Calculated properties

| Compound | Symmetry | Method | Remark | Total magnetic moment [μB per formula unit] |
|---|---|---|---|---|
| molybdenum germanide Mo₅Ge₃ | I4/mcm, no. 140 | DFT (r2SCAN) | - | 0.00 |
| Nd2O2Te | P-3m1 | r²SCAN+D3(BJ) | other calculations of this phase find no net moment | 6.0 |
| Mn4CoSiB2 | Amm2 | DFT (r2SCAN) | - | 12.41 |
| Am1 H1 O5 S1 | P2₁/c, no. 14 | DFT (r2SCAN) | - | 6.0 |